{"compound": "Ba2AgSi3", "space_group": "Fddd", "system": "Sb on Si's site, site 16f at 0.12 0.47 0.12", "method": "r2SCAN with HSE06 band edges", "trap level E_t − E_v (0/+) [eV]": 0.16, "donor ionization energy (0/+) [eV]": 0.01}